Calculated properties

With DFT (r2SCAN), we obtain for InLa4 (space group I4/m) a conventional cell volume of 332.5 Å³ and a number of atoms in the cell of 10.